With r²SCAN+rVV10 with HSE06 band edges, we obtain for Fm-3m Pt(111) on P63mc CdSe(11-20), fit 4 (remark: this method failed a lab check: a barrier's change between two metals on one substrate) an n-SBH of -0.198 eV and a p-SBH of 1.66 eV. As measured, Pt on CdSe has a Schottky barrier for electrons of 0.37 eV (300 K, vacuum cleaved, photoresponse).
Calculations on Mo(110) on HfSiO4(100) (zircon structure) with r²SCAN+rVV10 with HSE06 band edges yield an n-SBH of 2.53 eV.
Calculations on the R-3m Bi(01-12)/Fm-3m RbI(100) interface with r²SCAN+rVV10 with HSE06 band edges (remark: this method failed a lab check: a barrier's change between two metals on one substrate) yield an n-SBH of 2.45 eV and a p-SBH of 2.15 eV.
With r²SCAN with hybrid band edges, we obtain for the interface between a-P0.6Ta0.4O2.5 and GaN (remark: a learned potential made the glass; this method failed a lab check: barrier for electrons) an electron barrier height of 2.383 eV.
Calculations on the AlN(000-1)/TiNi interface with r²SCAN with HSE06 band edges (remark: this method failed its lab check) yield an n-SBH of 2.11 eV and a p-SBH of 3.50 eV.
With r²SCAN+rVV10 with HSE06 band edges, we obtain for the Fm-3m Rh2P(100)/Pm-3m RbCaF3(100) interface, fit 2 (remark: this method failed a lab check: a barrier's change between two metals on one substrate) an n-SBH of 2.63 eV and a p-SBH of 6.09 eV.
Calculations on Pd(001)/diamond-structured C(110) with r²SCAN+rVV10 with HSE06 band edges yield an n-SBH of 3.91 eV.
With r²SCAN+rVV10 with HSE06 band edges, we obtain for a Sn(101) contact to monolayer GaS (remark: this method failed a lab check: a barrier's change between two contacts, against spectra) an n-SBH of 0.57 eV and a p-SBH of 2.705 eV.
Calculations on the CdZnTe2(001)/Eu interface with r²SCAN with HSE06 band edges (remark: this method failed a lab check: a barrier's change between two contacts on one III–V crystal; this method failed a lab check: a barrier's change between two nitrides or other such compounds on Si or Ge) yield an n-SBH of -0.37 eV and a p-SBH of 1.85 eV.
Calculations on the BAs(001)/Ag interface with r²SCAN with HSE06 band edges (remark: this method failed a lab check: a barrier's change between two contacts on one III–V crystal; this method failed a lab check: a barrier's change between two nitrides or other such compounds on Si or Ge) yield an n-SBH of 1.50 eV and a p-SBH of 0.259 eV.
Calculations on the Pnma TiSi(210)/P-62m SrP(10-10) interface with r²SCAN+rVV10 with HSE06 band edges (remark: this method failed a lab check: a barrier's change between two metals on one substrate) yield an n-SBH of 0.21 eV and a p-SBH of 0.92 eV.
With r²SCAN+rVV10 with HSE06 band edges, we obtain for the Pm-3m ThTe(110)/P4mm BaTiO3(100) interface (remark: this method failed a lab check: a barrier's change between two metals on one substrate) an n-SBH of -0.05 eV and a p-SBH of 3.34 eV.
Calculations on monolayer GeS on PtTe with r²SCAN+rVV10 with HSE06 band edges (remark: this method failed a lab check: a barrier's change between two contacts, against spectra) yield an n-SBH of 1.547 eV and a p-SBH of 0.852 eV.
With r²SCAN+rVV10 with HSE06 band edges, we obtain for the Pbcn W2C(101)/P-1 Fe3Al2Si3(001) interface (remark: this method failed a lab check: a barrier's change between two metals on one substrate) an n-SBH of 0.843 eV and a p-SBH of 0.162 eV.
With r²SCAN with HSE06 band edges, we obtain for the 6H-SiC(000-1)/Rh3Se8 interface (remark: this method failed its lab check) an n-SBH of 1.59 eV and a p-SBH of 1.32 eV.
With r²SCAN+rVV10 with HSE06 band edges, we obtain for the Cmcm LaRh(010)/Pmn21 AgCu2PS4(010) interface (remark: this method failed a lab check: a barrier's change between two metals on one substrate) an n-SBH of 1.20 eV and a p-SBH of 1.30 eV.